Computed values

Formula	Symmetry	experiment	Theory	Result
Ba2Sr2Ca3	P-1	-	r2SCAN	energy of cohesion 1.97 eV atom⁻¹; ρ 2.57 g/cm³
CaLa2Rh	P6_3/mmc	-	r2SCAN	energy of cohesion 4.27 eV atom⁻¹; ρ 4.77 g/cm³
Sr2P	P-3m1	-	r²SCAN+rVV10	energy of cohesion 3.48 eV atom⁻¹; ρ 2.68 g/cm³
Cr4USe8	R-3m	-	r2SCAN	energy of cohesion 4.02 eV atom⁻¹; ρ 5.92 g/cm³; ΔEf with SOC -0.971 eV atom⁻¹
C15 PuCo2	Fd-3m	density = 13.35 g/cm³ (Cu2Mg type, X-ray)	r2SCAN	energy of cohesion 4.27 eV atom⁻¹; ρ 13.2 g/cm³; ΔEf with SOC -0.078 eV atom⁻¹
La4GeS2	Cmcm	-	r²SCAN+rVV10	energy of cohesion 5.56 eV atom⁻¹; ρ 5.74 g/cm³
ordered Ba1.5Ca0.5Mg	P4/mmm	-	r2SCAN	energy of cohesion 1.96 eV atom⁻¹; ρ 3.00 g/cm³
BaZn	R-3m	-	r²SCAN+rVV10	energy of cohesion 2.14 eV atom⁻¹; ρ 4.33 g/cm³
Ag3NpI8	R-3m	-	r²SCAN+rVV10	energy of cohesion 2.75 eV atom⁻¹; ρ 6.15 g/cm³; ΔEf with SOC -0.581 eV atom⁻¹
LaTaSi	P4/nmm	-	r2SCAN	energy of cohesion 6.09 eV atom⁻¹; ρ 8.28 g/cm³; ΔEf with SOC -0.573 eV atom⁻¹
La3AuO	Cmcm	-	r²SCAN+rVV10	energy of cohesion 5.45 eV atom⁻¹; ρ 8.40 g/cm³; ΔEf with SOC -1.592 eV atom⁻¹
BaTe2	C2/m	-	r²SCAN+rVV10	energy of cohesion 3.78 eV atom⁻¹; ρ 5.61 g/cm³; ΔEf with SOC -1.364 eV atom⁻¹
Li3NpPu2Se6	C2/m	-	r2SCAN	energy of cohesion 4.31 eV atom⁻¹; ρ 6.87 g/cm³
Ba2CuGe	R3m	-	r²SCAN+rVV10	energy of cohesion 3.56 eV atom⁻¹; ρ 4.55 g/cm³
SrNp2N4	Cmcm	-	r2SCAN	energy of cohesion 5.63 eV atom⁻¹; ρ 9.52 g/cm³; ΔEf with SOC -1.416 eV atom⁻¹
RbAsH	P-1	-	AFQMC	energy of cohesion 2.389 eV atom⁻¹